tetragonal yttrium oxide fluoride, F self-interstitial
functional: r2SCAN with HSE06 band edges
remark: further charges may be stable
transition level (-/+) above Ev: 0.18 eV
transition level (-/+) below Ec: 6.46 eV

monoclinic Hg3S2Te (space group Cc), vacancy on the S sublattice, site 4a at 0.39 0.26 0.64
functional: r2SCAN+rVV10 with HSE06 band edges
remark: further charges may be stable
double donor level (+/2+) above Ev: 0.11 eV
double donor level (+/2+) below Ec: 0.01 eV
donor level (0/+) above Ev: 0.12 eV
donor ionization energy (0/+): 0.00 eV

zinc-blende gallium monoarsenide (space group F-43m), Sn-for-As substitution
functional: DD-RSH-CAM
donor level (0/+) above Ev: 0.17 eV
donor ionization energy (0/+): 1.36 eV
acceptor ionization energy (-/0): 0.55 eV
acceptor level (-/0) below Ec: 0.98 eV
lab value: GaAs (F-43m): defect level below the conduction band 5.817 meV, or 0.005817 eV (for Sn, donor), defect level below the conduction band 0.006 eV (for Sn, shallow donor), defect level above the valence band 0.17 eV (for Sn, acceptor, As site), defect level above the valence band 171 meV (for Sn, acceptor)

wurtzite gallium mononitride, As–Cd defect pair (As_N–Cd_Ga)
functional: DFT-r2SCAN
remark: As_N–Cd_Ga can rearrange into a lower defect
donor level (0/+) above Ev: 0.17 eV
acceptor ionization energy (-/0): 1.09 eV

rhombohedral Al4As4CdSe (space group R3m), vacancy on the As sublattice, site 3a at 0 0 0.05
functional: r2SCAN with HSE06 band edges
remark: further charges may be stable
transition level (+/3+) above Ev: 0.28 eV
transition level (+/3+) below Ec: 1.96 eV
donor level (0/+) above Ev: 1.15 eV
donor ionization energy (0/+): 1.09 eV
acceptor ionization energy (-/0): 1.60 eV
acceptor level (-/0) below Ec: 0.64 eV

27R-carborundum, Al-for-C substitution, site 3a at 0 0 0.03
functional: r2SCAN with HSE06 band edges
transition level (+/3+) above Ev: 0.97 eV
transition level (+/3+) below Ec: 1.95 eV

cubic ordered Mg0.75Zn0.25O (space group Pm-3m), N-for-O substitution, site 3d at 0.5 0 0
functional: r2SCAN with HSE06 band edges
acceptor ionization energy (-/0): 1.61 eV
acceptor level (-/0) below Ec: 2.59 eV

ordered Hf0.5Zr0.5O2 (space group P21), Na-for-Zr substitution
functional: r2SCAN with HSE06 band edges
double acceptor level (2-/-) above Ev: 1.30 eV
double acceptor level (2-/-) below Ec: 4.40 eV
triple acceptor level (3-/2-) above Ev: 1.40 eV
triple acceptor level (3-/2-) below Ec: 4.31 eV

chalcopyrite copper gallium ditelluride, Ga-on-Cu antisite defect
functional: r2SCAN+rVV10 with HSE06 band edges
remark: further charges may be stable
transition level (0/2+) above Ev: 0.69 eV
transition level (0/2+) below Ec: 0.71 eV

orthorhombic HfO4Sn (space group Cmmm), N-for-O substitution, site 4i at 0 0.31 0
functional: r2SCAN with HSE06 band edges
remark: further charges may be stable
acceptor ionization energy (-/0): 2.34 eV
acceptor level (-/0) below Ec: 1.77 eV

monoclinic AsRhSb (space group P21/c), vacancy on the As sublattice
functional: DD-RSH-CAM
acceptor ionization energy (-/0): 0.00 eV
acceptor level (-/0) below Ec: 0.37 eV

amorphous InGaZnO4, Na on Zn's site, mean over sites
functional: DFT-r2SCAN
remark: the same calculation in HSE06 failed its lab check; a learned potential made the glass
acceptor ionization energy (-/0): 0.15 eV

monoclinic Se8Sn2Zr3 (space group C2/m), Nb-for-Zr substitution, site 4h at 0 0.26 0.5
functional: r2SCAN+rVV10 with HSE06 band edges
donor level (0/+) above Ev: 0.47 eV
donor ionization energy (0/+): 0.43 eV
acceptor ionization energy (-/0): 0.71 eV
acceptor level (-/0) below Ec: 0.19 eV

tetragonal Al3CuP2Se2 (space group P-4m2), Se-on-P antisite defect
functional: DFT-HSE06
donor level (0/+) above Ev: 1.83 eV
donor ionization energy (0/+): 0.08 eV

rhombohedral In6MoO12 (space group R-3), vacancy on the In sublattice
functional: r2SCAN with HSE06 band edges
remark: further charges may be stable
transition level (3-/2+) above Ev: 1.77 eV
transition level (3-/2+) below Ec: 1.89 eV

orthorhombic calcium gallium sulfide (CaGa2S4) (space group Fddd), Ga-on-S antisite defect, site 32h at 0.0 0.34 0.5
functional: r2SCAN with HSE06 band edges
remark: further charges may be stable
triple donor level (2+/3+) above Ev: 1.22 eV
triple donor level (2+/3+) below Ec: 2.73 eV
double donor level (+/2+) above Ev: 1.27 eV
double donor level (+/2+) below Ec: 2.68 eV
transition level (-/+) above Ev: 2.55 eV
transition level (-/+) below Ec: 1.40 eV

orthorhombic CdCs2Se8Sn3 (space group P212121), In-for-Cd substitution
functional: DD-RSH-CAM
remark: further charges may be stable
donor level (0/+) above Ev: 2.56 eV
donor ionization energy (0/+): 0.04 eV

monoclinic ordered Ga0.75Al0.25N (space group Cm), Si-for-Al substitution
functional: r2SCAN with HSE06 band edges
remark: further charges may be stable
donor level (0/+) above Ev: 3.69 eV
donor ionization energy (0/+): 0.04 eV

alpha-quartz silicon(IV) oxide (space group P3221), Ga–H defect pair (Ga_Si–H_i)
functional: DFT-r2SCAN
donor level (0/+) above Ev: -0.19 eV
transition level (2-/0) above Ev: 5.59 eV

monoclinic CsGaSe3 (space group P21/c), Br-for-Se substitution, site 4e at 0.5 0.67 0.69
functional: DFT-HSE06
transition level (-/+) above Ev: 1.25 eV
transition level (-/+) below Ec: 1.48 eV

monoclinic Mg2S3Zn (space group Cc), vacancy on the S sublattice, site 4a at 0.38 0.08 0.13
functional: r2SCAN with HSE06 band edges
transition level (0/2+) above Ev: 2.20 eV
transition level (0/2+) below Ec: 1.90 eV
acceptor ionization energy (-/0): 3.72 eV
acceptor level (-/0) below Ec: 0.38 eV
double acceptor level (2-/-) above Ev: 3.97 eV
double acceptor level (2-/-) below Ec: 0.13 eV

α-vanadia, S-for-O substitution, site 4e at 0.25 0.1 0.49
functional: DFT-HSE06
remark: further charges may be stable
transition level (0/4+) above Ev: 2.38 eV
transition level (0/4+) below Ec: 0.99 eV

a-O71.43Ta28.57, Zn in an interstitial position, mean over sites
functional: DFT-r2SCAN
remark: the same calculation in HSE06 failed its lab check; a learned potential made the glass
double donor level (+/2+) above Ev: 3.65 eV
donor level (0/+) above Ev: 3.19 eV
transition level (0/2+) above Ev: 3.42 eV

HgZn2Te3 (space group Cc), Zn vacancy, site 4a at 0.0 0.25 0.5
functional: r2SCAN+rVV10 with HSE06 band edges
acceptor ionization energy (-/0): 0.03 eV
acceptor level (-/0) below Ec: 1.41 eV
double acceptor level (2-/-) above Ev: 0.11 eV
double acceptor level (2-/-) below Ec: 1.33 eV

alpha-tin(II) oxide (space group P4/nmm), H in an interstitial position
functional: DFT-r2SCAN
remark: at or just beyond a band edge in HSE06
transition level (-/+) above Ev: 0.43 eV

olivine-type Mg2SiS4 (space group Pnma), Sm on Mg's site, site 4c at 0.23 0.25 0.49
functional: r2SCAN with HSE06 band edges
remark: 4f levels left out
donor level (0/+) above Ev: 3.11 eV
donor ionization energy (0/+): 0.92 eV

rhombohedral Ba2O6SrTe (space group R-3), Li-for-Sr substitution
functional: DFT-HSE06
donor level (0/+) above Ev: 0.66 eV
donor ionization energy (0/+): 4.61 eV
acceptor ionization energy (-/0): 0.67 eV
acceptor level (-/0) below Ec: 4.61 eV

trigonal GeInO3 (space group P-31m), Cl-for-O substitution
functional: r2SCAN with HSE06 band edges
donor level (0/+) above Ev: 2.69 eV
donor ionization energy (0/+): 0.05 eV

hexagonal AsSr (space group P-62m), S-for-As substitution, site 4h at 1/3 2/3 0.21
functional: DFT-HSE06
remark: further charges may be stable
acceptor ionization energy (-/0): 0.20 eV
acceptor level (-/0) below Ec: 0.45 eV

cubic ordered Mg0.75Zn0.25S (space group P-43m), Tm-for-Zn substitution
functional: r2SCAN with HSE06 band edges
remark: further charges may be stable; 4f levels left out
donor level (0/+) above Ev: 3.60 eV
donor ionization energy (0/+): 0.49 eV

orthorhombic zirconium oxide (ZrO2) (space group Pca21), Cl in an interstitial position
functional: r2SCAN with HSE06 band edges
remark: further charges may be stable
transition level (-/+) above Ev: 1.66 eV
transition level (-/+) below Ec: 3.84 eV

cubic pyrochlore yttrium digermanate, Ge self-interstitial
functional: DD-RSH-CAM
remark: further charges may be stable
transition level (2+/4+) above Ev: 3.98 eV
transition level (2+/4+) below Ec: 2.58 eV
transition level (0/2+) above Ev: 5.06 eV
transition level (0/2+) below Ec: 1.50 eV